Simulation summary

Formula & Symmetry & Method & Result \\
\hline
Rb3NbSe2Te2 & Fmm2 & PET-OMat-S (machine-learned potential) & unit cell volume (Z = 4) 1346 Å³ \\
TiNbAl4 & Amm2 & PBE & unit cell volume (Z = 2) 196.6 Å³ \\
MnO7W2 & R-3, no. 148 & r2SCAN+U & unit cell volume (hexagonal axes) 602.4 Å³; number of atoms in the cell 30 \\
F2Sn & Fm-3m, no. 225 & PBEsol & unit cell volume 192.3 Å³; number of atoms in the cell 12 \\
NbTiSn2Se8 & C2/m & PET-OMat-S (machine-learned potential) & unit cell volume 634.9 Å³; number of atoms in the cell 24; volume per atom 26.45 Å³ \\
α-BeCl2 & Ibam & BEEF-vdW & unit cell volume 294.4 Å³; number of atoms in the cell 12 \\
GaLa2Pd2Pt4 & C2, no. 5 & MACE-MPA-0 (machine-learned potential) & unit cell volume (18 atoms) 352.7 Å³ \\
CaCu2O4 & Pmna, no. 53 & PET-OMAD-S (machine-learned potential) & unit cell volume 170.0 Å³; number of formula units Z 2 \\
Si6TaV2 & C222, no. 21 & PBEsol & unit cell volume (18 atoms) 236.4 Å³ \\
NbSSe3W & P3m1, no. 156 & HSE06+D3(BJ) & unit cell volume 114.4 Å³; number of atoms in the cell 6; volume per atom 19.06 Å³ \\
GdRh5Tl4 & P4/m, no. 83 & r2SCAN & unit cell volume 180.3 Å³; number of atoms in the cell 10; volume per atom 18.03 Å³ \\
Cu2O4SiZn & C2/m, no. 12 & vdW-DF & unit cell volume (16 atoms) 178.5 Å³ \\
AlPtU & P-62m, no. 189 & PBEsol & unit cell volume 169.4 Å³; number of formula units Z 3 \\
HfO8SiSn2 & Pmmm, no. 47 & MACE-MPA-0 (machine-learned potential) & unit cell volume 138.6 Å³; number of formula units Z 1 \\
NaYCu2O4 & P4/mmm & r2SCAN & unit cell volume 92.00 Å³; number of atoms in the cell 8 \\
α-Ca & - & PBE & unit cell volume 168.8 Å³; number of atoms in the cell 4 \\